- monoclinic Ga4SnO8 in C2/m, (20-1) surface, top layer O, then Ga, from the bulk band edges: HSE06 hybrid DFT surface electron affinity 5.8 eV
- tetragonal GeVO4 in I41md, (310) surface, top layer 2 O, then 2 O, GeV and 2 O, from the bulk band edges: HSE06 hybrid DFT surface electron affinity 5.4 eV
- tetragonal FeIn(AsO4)2 in I-4m2, (110) surface, top layer 2 O, then InAs, from the bulk band edges: HSE06 hybrid DFT surface electron affinity 5.3 eV
- triclinic CoSb2S2O4F12 in P-1, (010) surface, top layer F, then F and S, from the bulk band edges: r2SCAN+U+rVV10 surface electron affinity 5.0 eV
- calcium metagermanate perovskite in Pnma, (010) surface, top layer CaO, then O, from the bulk band edges: HSE06 hybrid DFT surface electron affinity 1.2 eV
- trigonal UBi2O6 in P-3m1, (11-20) surface, slab thickness = 7.7 Å: GGA-PBEsol surface electron affinity 3.8 eV
- monoclinic Mg(NO3)2·2H2O in P21/c, (100) surface, top layer O, then H, from the bulk band edges: HSE06 hybrid DFT surface electron affinity 2.9 eV
- Mg2HgCdSe4 in I-42m, (101) surface, ending in half a plane of Hg over Se, from the bulk band edges: HSE06 hybrid DFT surface electron affinity 4.5 eV
- BaYFe2O5 in P4/mmm, (112) surface, ending in Fe over 2 O, from the bulk band edges: HSE06 hybrid DFT surface electron affinity 1.7 eV
- Rb2CdCl4 in I4/mmm, (001) surface, ending in Cl over Rb, from the bulk band edges: HSE06 hybrid DFT surface electron affinity 2.3 eV
- rhombohedral ZnP2N4 in R-3, (02-21) surface, top layer P, then N, P and ZnN3, from the bulk band edges: r2SCAN meta-GGA surface electron affinity 1.7 eV
- skutterudite iridium triphosphide, (110) surface, top layer P, then 2 P, from the bulk band edges: r2SCAN meta-GGA surface electron affinity 4.1 eV
- monoclinic HPbOI in C2/m, ultrathin sheet, 1L: DFT-LDA surface electron affinity 3.4 eV
- Te2O5 in P21, (102) surface, ending in O (out of TeO) over Te (out of TeO), O (out of 3 O), O (out of TeO), Te (out of TeO), 2 O (out of 3 O), O (out of TeO), Te (out of TeO) and 3 O, from the bulk band edges: HSE06 hybrid DFT surface electron affinity 5.1 eV
- monoclinic Ge4Se3Te in P21/m, ultrathin sheet, 2-layer stack: DFT-LDA surface electron affinity 3.8 eV
- B1 cesium fluoride, (210) surface, top layer a half-occupied layer of CsF, then CsF, from the bulk band edges: HSE06 hybrid DFT surface electron affinity -0.5 eV
- rhombohedral lithium hexafluoroantimonate(V) in R-3, (01-12) surface, top layer F, then 2 F, from the bulk band edges: r2SCAN meta-GGA surface electron affinity 5.0 eV
- CsYMo2O8 in P2/c, (10-1) surface, ending in half a plane of O over O, from the bulk band edges: HSE06 hybrid DFT surface electron affinity 3.5 eV
- Ba2InSn in P21/m, (001) surface, ending in Ba over Sn, from the bulk band edges: r2SCAN meta-GGA surface electron affinity 1.7 eV
- perovskite Mn2CrSbO6, (001) surface, top layer 2 O, then CrSb, from the bulk band edges: HSE06 hybrid DFT surface electron affinity 2.8 eV
- triclinic copper(II) tantalate in P-1, (100) surface, slab thickness = 14.6 Å: r2SCAN meta-GGA (remark: not the ground state) surface electron affinity 5.0 eV
- calcium hexafluorotitanate, (001)-cut slab, thickness ~8 Å, Br replacing the outermost F atoms: rev-vdW-DF2 electron affinity 4.9 eV
- orthorhombic ZnInCrS4 in Imma, (110) surface, top layer a half-occupied layer of Zn, then S, from the bulk band edges: HSE06 hybrid DFT surface electron affinity 4.2 eV
- Cu2InGaTe2Se2 in C2, (20-1) surface, ending in Te over CuGa, from the bulk band edges: HSE06 hybrid DFT surface electron affinity 4.3 eV